DFT results

## As2Bi2HfZr3 [No. 156]
r²SCAN results
nearest neighbours (Hf–As): 2.66 Å
nearest neighbours (Zr–As): 2.68 Å
nearest neighbours (Hf–Bi): 3.01 Å
nearest neighbours (Zr–Bi): 3.03 Å

## TiPt2Zn2Ga [Pmc21]
r²SCAN results
permittivity at 633 nm (ε1): 5.1
permittivity at 633 nm (ε2): 20

## Cu2LuO4 [No. 15], absolute temperature 600 K
r²SCAN results
median free path (heat carriers): 40 nm
median speed (heat carriers): 2.8 km/s
median lifetime (heat carriers): 12 ps

## HgBeZnTe3 [P3m1]
r²SCAN results
lowest optical phonon at the zone centre (negative if imaginary): 26.51 cm⁻¹
mean lattice thermal conductivity at 300 K: 2.246 W/(m K)
lattice thermal conductivity across the c axis at 300 K: 2.682 W/(m K)
lattice thermal conductivity along the c axis at 300 K: 1.373 W/(m K)
mean lattice thermal conductivity at 300 K with a single isotope of each element: 2.297 W/(m K)

## AlMg2Zn2 [No. 127]
r²SCAN results
elastic constant (C11): 118 GPa
elastic constant (C12): 45.3 GPa
elastic constant (C13): 37.5 GPa
elastic constant (C33): 88.5 GPa
elastic constant (C44): 28.9 GPa
elastic constant (C66): 29.7 GPa

## potassium arsenide (K3As) [No. 194], (10-10) surface plane, outermost layer a half-occupied layer of K, subsurface K2As, from the bulk band edges
HSE06 results
surface ionization energy: 2.30 eV

## CuLaS2(011) slab [No. 14], outermost layer Cu, subsurface S
r²SCAN results
surface energy: 0.56 J/m²

## GaN2Ti7 [No. 225]
HSE06 results
density of states within about 0.2 eV of the Fermi level: 0.863 states/eV per atom

## rock-salt lead selenide [No. 225], Pb 4f, reference: lead, in space group 225
r²SCAN results
binding energy from the valence band top: 137.33 eV
binding energy shift: 0.43 eV
initial state part of the shift: -0.27 eV
screening part of the shift: 0.70 eV

## InLiMo3O8 [No. 156], vacancy on the lithium sublattice
DD-RSH-CAM results
remark: further charges may be stable
transition level above valence band (0/-1): 1.05 eV
transition level below conduction band (0/-1): 2.09 eV

## chromium(III) fluoride (CrF3) [No. 127]
r2SCAN+U results
electron density of states mass: 5.9 m_e
effective density of conduction states at 300 K: 3.6e+20 per cm³
distance to the next conduction band of its spin: 0.00 eV
hole mass: 5.4 m_e
hole density of states mass: 17 m_e
effective density of valence states at 300 K: 1.7e+21 per cm³

## Cu3Se2 [P-421m]
r²SCAN results
density: 6.68 g/cm³
energy above competing phases: -29 meV/atom
cohesive energy: 3.54 eV/atom
states at Fermi level: 0.77 per eV per atom
lab value: density 6.604 g/cm³ (umangite, tetragonal, 298 K, natural mineral)

## AmF6NaRb2 [No. 87]
r²SCAN results
net moment: 0.60 μB per atom

## Bi2Co5Si10 [No. 164], spin-paired calculation
r2SCAN+rVV10 results
energy of formation: -0.33 eV per atom

## LaMoO4 [No. 63], absolute temperature 600 K
r2SCAN+U results
median speed (heat carriers along the best direction): 2.6 km/s
median lifetime (heat carriers along the best direction): 1.8 ps

## As3Ga5InN3 [No. 156]
PET-MAD-S 1.6 (machine-learned potential) results
shear modulus (Hill average): 41.19 GPa
Young's modulus (Hill average): 107.9 GPa
elastic constant C11: 135.8 GPa
elastic constant C12: 60.29 GPa
elastic constant C13: 67.88 GPa
elastic constant C33: 202.5 GPa